DFT (PBEsol) gives fluorite-type CoSi₂ a unit cell volume (Z = 4) of 149.9 Å³ and a volume per atom of 12.49 Å³. MACE-MPA-0 (machine-learned potential) predicts that Lu₂Si₃N₄O₃ [P4̄2₁m] has a unit cell volume of 278.0 Å³ and a number of atoms in the cell of 24. DFT (PBEsol) gives CuGe₂ [C2/m] a unit cell volume (Z = 4) of 192.9 Å³ and a volume per atom of 16.07 Å³. DFT (PBEsol) predicts that PtAgCu2 [I4/mmm] has a unit cell volume (Z = 2) of 108.4 Å³. DFT (PBEsol) predicts that NiCu₃ [P6₃/mmc] has a unit cell volume (8 atoms) of 88.33 Å³. HSE06 hybrid DFT gives Ca4Ir2Rh2AlGa [C2] a unit cell volume of 408.3 Å³ and a number of atoms in the cell of 20. r²SCAN+rVV10 gives 2H-WTe₂ a unit cell volume of 155.0 Å³ and a number of atoms in the cell of 6. MACE-MPA-0 (machine-learned potential) predicts that Ta₄AsP₇ [P1] has a unit cell volume of 195.0 Å³ and a number of formula units Z of 1. DFT (PBEsol) predicts that Zn₄HgSe₄Te [R3m] has a unit cell volume (hexagonal axes) of 739.1 Å³ and a number of formula units Z of 3. r2SCAN meta-GGA gives rock-salt MgTe a unit cell volume of 210.6 Å³ and a number of formula units Z of 4. r2SCAN meta-GGA predicts that ScCa [P4/nmm] has a unit cell volume of 131.5 Å³, a number of atoms in the cell of 4 and a volume per atom of 32.87 Å³. r²SCAN+rVV10 gives C₂₀H₁₈I₂N₂O₆Pd [P1̄] a unit cell volume (Z = 1) of 567.9 Å³. HSE06 hybrid DFT predicts that Ga₃BP₃Sb [P3m1] has a unit cell volume of 159.9 Å³ and a number of atoms in the cell of 8. r²SCAN+D4 predicts that Al₈Sb₅As₃ [R3] has a unit cell volume (hexagonal axes) of 1174 Å³, a number of atoms in the cell of 48 and a volume per atom of 24.45 Å³. r²SCAN+rVV10 predicts that USCl₃ [Imma] has a unit cell volume of 569.4 Å³ and a number of atoms in the cell of 20. r2SCAN meta-GGA gives Al₄Co₃ [R3m] (remark: doubtful) a unit cell volume (hexagonal axes, Z = 3) of 275.0 Å³. AM05 predicts that PdBaP [P6₃/mmc] has a unit cell volume (Z = 2) of 141.4 Å³. r²SCAN+rVV10 gives C₂H₅N₄Cl [P2₁] a unit cell volume (Z = 2) of 259.0 Å³ and a volume per atom of 10.79 Å³. SCAN gives AuCuSn2 [C2/m] a unit cell volume (24 atoms) of 484.4 Å³ and a volume per atom of 20.18 Å³. MACE-MPA-0+D3(BJ) (machine-learned potential) predicts that InAl₅P₆ [Cm] has a unit cell volume of 505.3 Å³ and a number of atoms in the cell of 24. r2SCAN meta-GGA predicts that Pb₅In₂ [R3̄m] has a unit cell volume (hexagonal axes) of 632.2 Å³ and a number of atoms in the cell of 21. r²SCAN+U predicts that V₂In₂O₇ [C2/m] has a unit cell volume of 293.5 Å³ and a number of formula units Z of 2. r²SCAN+rVV10 predicts that PuLaCl₆ [P6̄] has a unit cell volume of 204.7 Å³ and a number of formula units Z of 1. DFT-LDA gives AgCaAs [P6₃mc] a unit cell volume (6 atoms) of 122.4 Å³. r²SCAN+U gives CoCsO₂ [Pna2₁] a unit cell volume of 288.8 Å³ and a number of atoms in the cell of 16. r2SCAN meta-GGA predicts that La₂CaSe₃ [P3̄m1] has a unit cell volume (6 atoms) of 166.7 Å³ and a volume per atom of 27.78 Å³. DFT (PBE) gives Al₃CuPt [P3m1] a unit cell volume of 78.96 Å³, a number of formula units Z of 1 and a volume per atom of 15.79 Å³. r2SCAN meta-GGA gives thiospinel Ti₂CuS₄ [Fd3̄m] a unit cell volume of 994.6 Å³ and a number of formula units Z of 8. r2SCAN meta-GGA gives InMg₅ [R32] a unit cell volume (hexagonal axes, Z = 3) of 404.7 Å³. HSE06 hybrid DFT predicts that Ta4W [I4/m] has a unit cell volume (Z = 2) of 176.4 Å³ and a volume per atom of 17.64 Å³. r2SCAN meta-GGA predicts that Ba₂NF [Pmmn] has a unit cell volume of 183.2 Å³, a number of atoms in the cell of 8 and a volume per atom of 22.90 Å³. SevenNet-l3i5 (machine-learned potential) predicts that HfZn₃Mg₃O₈ [C2/m] has a unit cell volume of 330.7 Å³, a number of formula units Z of 2 and a volume per atom of 11.02 Å³.